Calculated properties

When Mg2Hg3Te5 in I-4m2 is calculated with DFT (LDA), the electron effective mass m* is 0.04 m₀.
We ran r²SCAN+rVV10 on Tl2BaTe2 in R-3m and found that its principal EFG component Vzz at the Te site is -4.82 ×10²¹ V/m² and its Te quadrupolar asymmetry parameter ηQ is 0.00.
We ran Meep, on r²SCAN+U with the gap of HSE06 on VMgO3 in P-1 and found that its wire-grid polarizer extinction ratio at 193 nm is 30.4 dB and its pass-axis transmittance of the wire grid at 193 nm is 31 %.
We ran revPBE+D3 on InHf2C MAX phase and found that its ΔHf is -0.76 eV atom⁻¹.